{"compound": "FeAuSb4", "space_group": "P2/m", "method": "r2SCAN", "atomic volume [Å3/atom]": 23.8}